First-principles data

Q: What does PBEsol give for LaNbSi3 (P63/mmc, No. 194)?
A: The unit-cell volume is 189.9 Å³ and the number of atoms in the cell is 10.

Task: estimate the r2SCAN result for LaAuSb (P63/mmc, No. 194).
Answer: unit-cell volume (Z = 4) 325.4 Å³ and volume per atom 27.12 Å³

Q: What does HSE06 give for CdInAsTe (R3m, No. 160)?
A: The unit-cell volume (hexagonal axes) is 378.5 Å³, the number of atoms in the cell is 12 and the volume per atom is 31.54 Å³.

Q: What does optPBE-vdW give for KNaZnS2 (C2/c, No. 15)?
A: The unit-cell volume is 500.8 Å³ and the number of formula units Z is 4.

Q: What does r2SCAN+rVV10 give for NbNi4 (I4/m, No. 87)?
A: The unit-cell volume is 116.5 Å³ and the number of formula units Z is 2.

Task: estimate the r2SCAN+rVV10 result for ScTi3Sb4 (R3, No. 146).
Answer: unit-cell volume (hexagonal axes) 486.2 Å³ and number of formula units Z 3

Task: estimate the CAM-B3LYP result for Bi2InSbSe6 (Pm, No. 6).
Answer: unit-cell volume 320.4 Å³ and number of atoms in the cell 10

Q: What does PBEsol give for AuCuGe4P4 (P2/c, No. 13)?
A: The unit-cell volume is 361.0 Å³, the number of atoms in the cell is 20 and the volume per atom is 18.05 Å³.

Q: What does r2SCAN give for AuHg3 (Pm-3n, No. 223)?
A: The unit-cell volume (8 atoms) is 177.0 Å³.

Q: What does r2SCAN give for Na5Au10Ga16 (P63/m, No. 176)?
A: The unit-cell volume (62 atoms) is 1145 Å³.

Q: What does PET-OMat-S (machine-learned potential) give for LuAlO3 perovskite?
A: The unit-cell volume (20 atoms) is 201.3 Å³.

Task: estimate the PBEsol result for Mn2Fe5Ni (Imm2, No. 44).
Answer: unit-cell volume (Z = 2) 161.8 Å³

Q: What does MACE-MPA-0 (machine-learned potential) give for EuPb3 (P4/mmm, No. 123)?
A: The unit-cell volume (4 atoms) is 122.4 Å³ and the volume per atom is 30.61 Å³.

Task: estimate the r2SCAN result for Ca4PuZr3N8 (R-3m).
Answer: unit-cell volume (hexagonal axes) 657.6 Å³, number of atoms in the cell 48 and volume per atom 13.70 Å³

Q: What does r2SCAN give for NaZnAs (P-6m2, No. 187)?
A: The unit-cell volume is 67.68 Å³, the number of atoms in the cell is 3 and the volume per atom is 22.56 Å³.

Q: What does PET-MAD-S 1.6 (machine-learned potential) give for In5AlAs3Bi3 (P3m1)?
A: The unit-cell volume is 386.0 Å³ and the number of atoms in the cell is 12.